1. CrFe2ScN in P4/mmm: r²SCAN (remark: another spin order may be lower) net magnetic moment 1.72 μB per formula unit
2. CaTaSbO6 in P312: HSE net magnetic moment 0.00 μB per formula unit
3. SrLaGaSnO6 in Pc: HSE net magnetic moment 0.00 μB per formula unit
4. TlIn3(OH)8F4 in P-1: HSE06+D3 net magnetic moment 0.00 μB per formula unit
5. La16FePd31B32C16 in I-42m: GGA-PBEsol net magnetic moment 0.00 μB per formula unit
6. HfTaB2P in P3m1: r²SCAN net magnetic moment 0.00 μB per formula unit
7. CoRe2O8 in P-3m1: r2SCAN+U (remark: the magnetic order is undecided) net magnetic moment 3.00 μB per formula unit
8. K2Hg(SeO3)2 in R-3m: r²SCAN net magnetic moment 0.00 μB per formula unit
9. La2FeO4 in I4/mmm: GGA-PBEsol (remark: other calculations of this phase find no net moment) net magnetic moment 2.74 μB per formula unit
10. ZnBr2 in R-3m: r2SCAN+rVV10 net magnetic moment 0.00 μB per formula unit
11. ZnSb4Te7 in P-3m1: vdW-DF3-opt2 net magnetic moment 0.00 μB per formula unit
12. Nb6Ni16Ge7 in Fm-3m: r²SCAN net magnetic moment 0.00 μB per formula unit